Calculated properties

Compound & Space group & System & Theory & Remark & Result \\
\hline
CuScAs2O7 & C2 & electrons & HSE06+SOC & - & Seebeck coefficient α for a doping density of 1e+18/cm³ at 900 K -538 μV K⁻¹; Seebeck coefficient α for a doping density of 1e+19/cm³ at 900 K -341 μV K⁻¹; Seebeck coefficient α for a doping density of 1e+20/cm³ at 900 K -159 μV K⁻¹ \\
Ba4ScCrRu2O12 & P4/mmm, no. 123 & - & r²SCAN & - & E$_{form}$ -2.6 eV/atom \\
BaSr$_4$Fe$_5$O$_{15}$ & No. 123 & - & r²SCAN+U & - & minimum iron–oxygen bond distance d$_{min}$ 1.90 angstrom; minimum strontium–oxygen bond distance d$_{min}$ 2.70 angstrom; minimum barium–oxygen bond distance d$_{min}$ 2.74 angstrom \\
IrAl2 & Cmcm & - & r²SCAN & - & unscreened free-carrier plasma energy ħω_p 4.41 eV; smallest eigenvalue of the unscreened plasma frequency tensor 2.38 eV; opaque-surface solar absorptance α$_{sol}$ 53 %; visible light transmittance of a 10 nm film 42 %; mean interband ε″ (800–2500 nm) 14 \\
a-Ga$_2$O$_3$ & - & Ta-for-Ga substitution ($\mathrm{Ta_{Ga}}$) & HSE06 & this method failed its lab check; a learned potential made the glass; often metastable & site-to-site spread (1σ) of the (+2/+1) transition level above the valence band maximum 0.17 eV; site-to-site spread (1σ) of the (+1/0) transition level above the valence band maximum 0.25 eV; site-to-site spread (1σ) of the (+2/0) transition level above the valence band maximum 0.08 eV \\
Hf$_4$N$_3$ & No. 166 & - & r²SCAN & - & G 151 GPa; E 374 GPa \\
copper ditelluride & No. 205 & - & PBEsol+SOC & - & SC gap 0.10 meV; London magnetic penetration depth 77 nm; coherence length 590 nm; renormalized Sommerfeld coefficient γ$_0$(1 + λ$_{ep}$) 5.1 mJ/(K² mol of formula units); density of states at the Fermi level for both spins 0.48 per eV per atom; Drude plasma frequency 3.1 eV \\
Zr$_3$Fe$_8$Co & No. 160 & - & r²SCAN & - & distance between nearest iron atoms 2.44 angstrom; minimum zirconium–iron bond distance d$_{min}$ 2.79 angstrom; minimum iron–cobalt bond distance d$_{min}$ 2.82 angstrom \\